Simulation summary

| Formula | Symmetry | Method | Result |
|---|---|---|---|
| Pd₂Au | I4/mmm, tetragonal | DFT (r2SCAN) | cell volume (6 atoms) 94.56 Å³; volume per atom 15.76 Å³ |
| LuY2O4F | R-3m | hybrid DFT (HSE06) | cell volume (hexagonal axes) 329.3 Å³; number of atoms in the cell 24; volume per atom 13.72 Å³ |
| Na₄Ti₅O₁₂ | P-3, trigonal | DFT (r2SCAN) | cell volume (21 atoms) 233.3 Å³ |
| Pb₃ZnSe₄ | P4/mmm, tetragonal | HISS | cell volume 216.9 Å³; number of formula units Z 1 |
| FeVSi₂ | P2₁, monoclinic | PET-OMat-S (machine-learned potential) | cell volume (Z = 2) 97.75 Å³ |
| CaRu₆As₄ | P-6m2, hexagonal | DFT (r2SCAN) | cell volume 168.7 Å³; number of atoms in the cell 11 |
| LaSc2F9 | Cmmm | DFT (PBEsol) | cell volume (Z = 2) 459.8 Å³; volume per atom 19.16 Å³ |
| CrTaS₄ | P-6m2, hexagonal | optB88-vdW | cell volume 109.1 Å³; number of atoms in the cell 6 |
| LaPtAuIn | R3m, rhombohedral | SevenNet-l3i5 (machine-learned potential) | cell volume (hexagonal axes) 283.9 Å³; number of formula units Z 3 |
| Heusler VMn2Al | Fm-3m | MACE-MPA-0 (machine-learned potential) | cell volume 194.7 Å³; number of atoms in the cell 16; volume per atom 12.17 Å³ |
| ZrGeO₄ (zirconium orthogermanate) | C2/m, monoclinic | DFT (PBEsol) | cell volume (24 atoms) 310.8 Å³ |
| Sb₂Te₃ (diantimony tritelluride) | C2/m, monoclinic | PET-OMat-S+D3(BJ) (machine-learned potential) | cell volume (10 atoms) 319.3 Å³ |